Compound  Space group  Case  Theory  Remark  Result  expt.
SrPtSeO6  P312  -  HSE06+BSE  -  energy of the lowest bright exciton 3.627 eV  -
OsO4  I-42m  at 2 GPa  HSE06+BSE  -  energy of the lowest bright exciton 2.991 eV  -
K2CuIrH6  P-3m1  -  HSE06+BSE  -  energy of the lowest bright exciton 2.376 eV  -
C5FeO5  C2/c  -  HSE06+BSE  -  energy of the lowest bright exciton 2.333 eV  -
C6H12N2PdS4  P-1  -  HSE06+BSE  -  energy of the lowest bright exciton 2.404 eV  -
Rb2PtH4  I4/mmm  with the lattice vectors of K2PtH4  HSE06+BSE  -  energy of the lowest bright exciton 2.677 eV; refractive index at 589 nm with excitons 2.080  -
A-gadolinium oxide  -  +0.5% biaxial strain parallel to (10-10)  HSE06+BSE  doubtful: the k-points may have missed a band edge, or a crossing of bands  energy of the lowest bright exciton 5.281 eV; refractive index at 589 nm with excitons 2.096  unstrained Gd2O3 (Ia-3): refractive index = 1.96 (single crystal, median index)
HfPt2O6  P-31m  -  HSE06+BSE  -  energy of the lowest bright exciton 3.016 eV; refractive index at 589 nm with excitons 2.796  -